Calculated properties

Task: estimate the r²SCAN+rVV10 result for La₂NTe in P4/nmm, tetragonal.
Answer: ħω_p 3.61 eV, root-mean-square Fermi velocity 5.41 ×10⁵ m/s, ρ·λ 21.0 ×10⁻¹⁶ Ω m², minimum plasma energy ħω_p 1.50 eV, ωp,max 4.29 eV and resistivity × MFP along the best axis 15.0 ×10⁻¹⁶ Ω m²

Q: What does r²SCAN + SOC give for niobium monoarsenide in I4₁md, tetragonal (remark: The undoped crystal's own electrons and holes change the coefficient by 10 μV/K or more up to 10²⁰ per cm³ at 300 K, up to 10²⁰ at 600 K and up to 10²¹ at 900 K, and the second set's often at heavier doping and lower temperature too. Those values, of which some even have their sign reversed, hang on the overlap, and on giving electrons and holes the same relaxation time. r2SCAN can close a real gap. HSE06 gives these bands no gap)?
A: The thermoelectric power of the undoped crystal parallel to the a axis at 300 K is -17 μV K⁻¹, the thermoelectric power of the undoped crystal parallel to the a axis at 600 K is -8 μV K⁻¹, the thermoelectric power of the undoped crystal parallel to the a axis at 900 K is -7 μV K⁻¹, the Seebeck coefficient Sc of the undoped material at 300 K is 0 μV K⁻¹, the Seebeck coefficient Sc of the undoped material at 600 K is -10 μV K⁻¹ and the Seebeck coefficient Sc of the undoped material at 900 K is -28 μV K⁻¹.

Task: estimate the r²SCAN+rVV10 result for FeTa2S6 in Cm (at 600 K).
Answer: lattice thermal conductivity 10 W/mK, kL (no isotope scattering) 11 W/mK, lattice contribution to the thermal conductivity with 100 nm grains 5.6 W/mK, lattice thermal diffusivity (D_lat) 4.8 mm²/s, isochoric volumetric heat capacity 2.17 MJ/(m³ K) and heat-capacity-weighted phonon–phonon linewidth in per cent of frequency 1.2

Q: What does r2SCAN meta-GGA give for AlFeCuS₄ in P4₁22, tetragonal?
A: The electric field gradient Vzz at Al is -0.23 ×10²¹ V/m², the Al quadrupolar asymmetry parameter ηQ is 0.96, the modulus of the aluminum nuclear quadrupole coupling e²Qq/h is 0.804 MHz and the highest zero-field quadrupole resonance frequency of the Al nuclei is 0.214 MHz.